P63/mmc AuSn(0001) on Pnma GdScO3(110) by r²SCAN+rVV10 → shortest distance across the interface 2.15 angstrom, interface dipole 1.79 eV
GeSiC (P3m1), ε_[0001] = -3%, uniaxial by MACE-MPA-0 (machine-learned potential) → minimum optical phonon frequency ω_min at the Γ point (imaginary modes negative) 86.44 cm-1
D022 TaNi3 (I4/mmm) by r2SCAN meta-GGA → a-axis plasma energy 4.5 eV, ωp (E ∥ c) 4.1 eV
Ga5NP4 (I-4) by PET-OMAD-S (machine-learned potential) → minimum optical phonon frequency ω_min at the Γ point (imaginary modes negative) 110.4 cm-1, directionally averaged lattice thermal conductivity κL at 300 K 65.24 W/mK, κL (⊥ c, 300 K) 65.22 W/mK, c-axis lattice thermal conductivity at 300 K 65.27 W/mK, average κL at 300 K (isotopically pure) 69.52 W/mK
Y3Sc2Ga2N7 (I4/mmm), on the lattice of Y3Sc2In2N7 by v2-sregTM → theoretical direct gap Eg,dir 0.409 eV
Sn2Mn4Mg4SiGe (Imm2) by PET-OMat-S (machine-learned potential) → aggregate shear-wave velocity VS 2.597 km s⁻¹, elastic Debye temperature θD 329.7 K
CuSrSF (P4/nmm), Cl dopant on a S site (Cl_S) by HSE06 hybrid DFT → (-/+) level relative to the valence band maximum 2.22 eV, (-/+) level's depth below the conduction band minimum 0.65 eV
CuPt3Sr2 (R-3m) by r2SCAN meta-GGA → energy width ΔE of the hyperbolic window 0.00 eV, mean interband ε″ (800–2500 nm) 27
PuRu2Si2 (I4/mmm) by r2SCAN meta-GGA → volume per atom 17 A^3/atom
VOF (P21/c) by r²SCAN+U → EFG tensor eigenvalue Vzz for V -6.94 ×10²¹ V/m², V quadrupolar asymmetry parameter ηQ 0.32, absolute value of eQV_zz/h at the vanadium nucleus 8.73 MHz, highest V NQR frequency 1.85 MHz, EFG tensor eigenvalue Vzz for O 1.53 ×10²¹ V/m², O quadrupolar asymmetry parameter ηQ 1
Nb4Cr2Ga3C3 (C2/c) by r2SCAN meta-GGA → minimum Cr–C interatomic distance 2.08 angstrom, minimum Nb–C interatomic distance 2.14 angstrom, minimum Cr–Ga interatomic distance 2.68 angstrom
InVF3 (Pm-3m), (111)-plane biaxial strain: -3% by r2SCAN meta-GGA → highest zone-center phonon frequency of the computed cell 508.8 cm-1, maximum site-projected spin moment 2.394 μ_B, total energy per atom referenced to zero strain 6.394 meV atom⁻¹, half-trace of the in-plane stress tensor (compression negative) -2.399 GPa
PbRb2Br3Cl (Immm) by r²SCAN+rVV10 → energy separation between the two highest valence bands 1.22 eV
Al7Ag2Ca3 (R-3m) by r2SCAN meta-GGA → λ 0.34, proportion of the total e-ph coupling strength λ carried by the three lowest-lying branches 11 %, superconducting transition temperature 0.00 K, anisotropic superconducting transition temperature 0.10 K, electronic heat capacity coefficient renormalised by electron-phonon coupling 14 mJ/(K² mol of formula units), spin-summed Fermi-level DOS 0.37 per eV per atom
Ag7Au2 (P-31m), In dopant on an Ag site (In_Ag) (next to 10 Ag and 2 Au), on 1 of 21 sublattice sites by r2SCAN meta-GGA → lattice constant a 5.047 angstrom, c-axis length 7.131 angstrom, ⟨d⟩ from the doped site to its 12 NNs 2.929 angstrom, relative change in mean atomic volume 1.060 %
melt-quenched amorphous O60La40, Mn dopant on a La site (Mn_La) by HSE06 hybrid DFT (remark: this method missed its lab check; a learned potential made the glass; only 3 of 6 sites gave a value) → 1σ site-to-site variation in the vertical trap level above EV, charge state change +1 to +2 0.20 eV, 1σ site-to-site variation in the vertical trap level above EV, charge state change 0 to +1 0.06 eV
CaIrN (P42/mmc) by HSE06 hybrid DFT → theoretical bandgap energy 0.0 eV
Zn2Ir7Y3 (R-3m) by r2SCAN meta-GGA → mean Y Bader volume 14.3 Å^3, mean Ir Bader volume 20.0 Å^3, mean Zn Bader volume 12.1 Å^3
IGZO (P2/m), pair made of the In vacancy and a Sn dopant on an In site (V_In–Sn_In), chemically ordered alloy by HSE06 hybrid DFT (remark: shallow levels aren't counted) → lowest stable charge state q_min -2 e
PdThS3 (Pnma) by HSE06 hybrid DFT → theoretical bandgap energy 1.4 eV
titanium(III) oxychloride (Pmmn) by revPBE+D3 → theoretical bandgap energy 0.0 eV [measured: band gap 1.8 eV (bulk)]
Y2LiRbSe4 (Cmcm) by r²SCAN+rVV10 → volume per atom 27 A^3/atom
AgGeCl3 (R3c) by r²SCAN+rVV10 shifted to the HSE06 gap → energy at which direct absorption first reaches 1 per micrometre 4.11 eV, theoretical offset of the absorption onset above the band gap 0.12 eV, energy at which direct absorption first reaches 10 per micrometre 4.34 eV, direct absorption coefficient at 589 nm 0.00 per μm, ideal solar cell efficiency η (thickness L = 0.5 μm, direct absorption) 0.0 %
VW3CN3 (Amm2) by HSE06 hybrid DFT → D(E) averaged from about 0.2 eV below to about 0.2 eV above EF 0.335 states/eV per atom
MgBeTi2V2O8 (C2221) by r²SCAN+U → volume per atom 10 A^3/atom
GaAg2GeTe4 (I-4) by r²SCAN+rVV10 → minimum Ga–Te interatomic distance 2.64 angstrom, minimum Ag–Te interatomic distance 2.75 angstrom, minimum Ge–Te interatomic distance 2.75 angstrom
BiSnIn (R3m) by linear response in r²SCAN → electron-phonon coupling constant 1.76
Mn8CrVTa6 (I4/mmm) by DFT-LDA → D(E) averaged from about 0.4 eV below to about 0.4 eV above EF 0.750 states/eV per atom
AlLaBaTe4 (P2_1/m), (010) facet, outermost layer Te, subsurface BaLaAlTe2 by r²SCAN+rVV10 → half the trace of the surface stress tensor (tensile positive) -0.2 N/m
cadmium metastannate (R32), R3-type order, 75% pairs of dissimilar atoms by r2SCAN meta-GGA → volume per atom 13 A^3/atom
Au9MnTa2 (P4/mmm) by PBEsol+DMFT → long-time d-shell moment in the paramagnet (maximum over sites) 3.832 μ_B, maximum instantaneous local moment of a d shell 3.892 μ_B
L12 Pt3Pb (Pm-3m), holes by HSE06+SOC → thermopower S with 1e+18 carriers/cm³ at 300 K 29 μV/K, thermopower S with 1e+19 carriers/cm³ at 300 K 30 μV/K, thermopower S with 1e+20 carriers/cm³ at 300 K 35 μV/K, thermopower S with 1e+21 carriers/cm³ at 300 K 55 μV/K